Simulation summary

r²SCAN+rVV10 predicts that Pb3CdSSe3 [Imm2] (-1% biaxial strain in the (001) plane) has a min. optical phonon freq. at Γ (imag. as negative) of 29.93 cm^-1.
r2SCAN meta-GGA predicts that CaLaPd5Sb2 [P4/mmm] has a DOS at EF with SOC of 0.22 per eV per atom.
r2SCAN meta-GGA gives Ti2CrMnIr2Al2 [P-4m2] an absolute value of the nuclear quadrupole coupling constant of chromium of 5.92 MHz, a highest zero-field quadrupole resonance frequency of the Cr nuclei of 2.96 MHz, a Vzz(Mn) of -1.44 ×10²¹ V/m², a Mn-site field-gradient asymmetry parameter of 0.10, an absolute value of the nuclear quadrupole coupling constant of manganese of 11.5 MHz and a highest zero-field quadrupole resonance frequency of the Mn nuclei of 3.45 MHz.
r²SCAN+U predicts that MnCrSb2O8 [Cmmm] has a K/G of 2.07, a longitudinal sound velocity vL of 7.37 km s⁻¹, a transverse sound velocity of 4.00 km s⁻¹, a mean sound velocity vm of 4.46 km s⁻¹, a Debye temperature (ΘD) of 596 K and a κ_min of 1.7 W/mK.
r2SCAN meta-GGA predicts that PtF3 (platinum trifluoride) [R-3] has a K/G of 2.45, a longitudinal sound velocity vL of 2.91 km s⁻¹, a transverse sound velocity of 1.49 km s⁻¹, a mean sound velocity vm of 1.67 km s⁻¹, a Debye temperature (ΘD) of 210 K and a κ_min of 0.58 W/mK.
r²SCAN+rVV10 predicts that RbSr2USe5 [Immm] has a maximum spin moment within an atomic sphere of 1.26 μB.
r2SCAN meta-GGA gives Cs2BaTa2O7 [I4/mmm] an effective mass of electrons in the (001) plane of 0.32 m0.
r2SCAN meta-GGA predicts that ScVP [Pnma] has a plasma frequency of 2.75 eV, a square root of the mean-square Fermi velocity of 2.90 ×10⁵ m/s, a ρ0 × λ of 19.7 ×10⁻¹⁶ Ω m², a minimum unscreened plasma frequency of 2.17 eV, a maximum plasma frequency of 3.24 eV and a ρλ along the most favorable axis of 13.4 ×10⁻¹⁶ Ω m².
r2SCAN meta-GGA predicts that MnRhAs [Pnma] has a fractional change in magnetic moment per fractional change in volume of 0.56.
r2SCAN meta-GGA gives LiH2C5O4 [P-1] an rms atomic displacement of lithium per Cartesian direction at 298 K of 0.142 Å, an rms atomic displacement of hydrogen per Cartesian direction at 298 K of 0.181 Å, an rms atomic displacement of carbon per Cartesian direction at 298 K of 0.126 Å and an rms atomic displacement of oxygen per Cartesian direction at 298 K of 0.156 Å.
r2SCAN meta-GGA gives BaSr7Ca4 [Cm] a Ba-site field-gradient asymmetry parameter of 0.35.
r²SCAN-L gives CsRbCa2H6 [Fm-3m] a CBM effective mass of 0.52 m0.
r²SCAN+U predicts that a random alloy of Sr2V0.467Co0.533O4 [I4/mmm] (remark: One of its two starts of the spins gave no result, and may have been far lower, so its energies are only upper limits) has an E_mix of -61.9 meV atom⁻¹, a regular solution parameter Ω of -1.740 eV per shared site, a net spin magnetic moment per atom of 0.30 μ_B/atom, a mass density of 5.23 g/cc and a (V − V_Vegard)/V_Vegard of 0.8 %.
PBEsol+U predicts that Nb-site Co (Co_Nb) (3-fold site) in hexagonal perovskite Ba5Nb4O15 (substitution level 1/4) has a computed energy separation between the highest filled and lowest empty states of 0.000 eV.
r²SCAN+rVV10 gives C12H17PS3 [P21] an energy above the convex hull of 104 meV atom⁻¹, an atomization energy per atom of 4.48 eV/atom and a mass density of 1.44 g/cc.
HSE06 hybrid DFT predicts that CuMn4InSe8 [F-43m] has a computed VBM–CBM gap of 0.00 eV.
r2SCAN meta-GGA gives VCo3Zn2 [Cmmm] an elastic tensor component C44 of 121 GPa, an elastic tensor component C55 of 122 GPa and an elastic tensor component C66 of 49.3 GPa.
r2SCAN meta-GGA predicts that C15b CaMgNi4 has a Ca 3d projected DOS at the Fermi level (states/eV per Ca atom) of 0.32 and a Ni 3d projected DOS at the Fermi level (states/eV per Ni atom) of 0.81.
r²SCAN+rVV10 predicts that C7H5Cl2NO [Cc] has a Vzz(O) of -14.5 ×10²¹ V/m², an O-site field-gradient asymmetry parameter of 0.21, an absolute value of the nuclear quadrupole coupling constant of oxygen of 8.99 MHz, a highest zero-field quadrupole resonance frequency of the O nuclei of 2.67 MHz, a Vzz(N) of -5.60 ×10²¹ V/m² and a N-site field-gradient asymmetry parameter of 0.67.
r²SCAN+rVV10 predicts that InGe6Se8 [R-3] has a density of states at the Fermi level of 0.38 per eV per atom.
r2SCAN meta-GGA predicts that MgPd6Pt [Fm-3m] has an unscreened intraband plasma energy of 5.82 eV, a plasmonic figure of merit −ε′/ε″ at 633 nm of 1.2, a solar absorptance at zero transmittance of 24 %, a daylight transmission at 10 nm thickness of 29 % and an absorptive part ε2 of the interband dielectric function averaged from 800 to 2500 nm of 46.
r2SCAN meta-GGA predicts that CoIrSb2 [P-3m1] has a DOS at EF with SOC of 0.51 per eV per atom.
r²SCAN shifted to the HSE06 gap predicts that RbNa2AgF8 [P-1] has a computed absorption onset energy minus bandgap of 0.06 eV, a direct optical absorption onset E_onset at 10 μm⁻¹ of 3.85 eV, a direct absorption coefficient at 589 nm of 0.00 per μm and a limiting efficiency of a 0.5-micrometre-thick solar cell based on the direct absorption spectrum of 4.3 %.
r2SCAN meta-GGA predicts that KTlCr2O8 [P-3] has an energy offset between the first and second valence bands of 0.00 eV.